Computed values

SnRbP$_2$S$_7$ (#5) | r2SCAN+rVV10 | convex hull distance ΔE$_{hull}$: 45 meV per atom | energy of cohesion: 3.54 eV per atom | crystallographic density D$_x$: 2.90 g/cc | formation enthalpy with spin-orbit coupling: -0.549 eV per atom
Ca2MgFe(CO3)4 (P-1) | r2SCAN+U | convex hull distance ΔE$_{hull}$: 1 meV per atom | crystallographic density D$_x$: 3.08 g/cc
RhAuO$_2$ (#194) | r²SCAN | convex hull distance ΔE$_{hull}$: 58 meV per atom | energy of cohesion: 4.30 eV per atom | crystallographic density D$_x$: 10.85 g/cc | formation enthalpy with spin-orbit coupling: -0.658 eV per atom
Rb2NaTi3F12 (P21/m) | r2SCAN+U | convex hull distance ΔE$_{hull}$: 0.0 meV per atom | crystallographic density D$_x$: 3.35 g/cc
K2Li2SeS (P4mm) | r²SCAN | convex hull distance ΔE$_{hull}$: 6 meV per atom | energy of cohesion: 3.14 eV per atom | crystallographic density D$_x$: 2.45 g/cc
Gd3TaO7 (Cmcm) | r²SCAN | convex hull distance ΔE$_{hull}$: 14 meV per atom | energy of cohesion: 7.25 eV per atom | crystallographic density D$_x$: 8.53 g/cc | formation enthalpy with spin-orbit coupling: -3.616 eV per atom
TcK$_3$O$_3$ (#63) | r²SCAN | convex hull distance ΔE$_{hull}$: 0.0 meV per atom | energy of cohesion: 4.02 eV per atom | crystallographic density D$_x$: 3.07 g/cc
Sr$_2$GeSe$_3$ (#15) | r2SCAN+rVV10 | convex hull distance ΔE$_{hull}$: 90 meV per atom | energy of cohesion: 4.27 eV per atom | crystallographic density D$_x$: 4.73 g/cc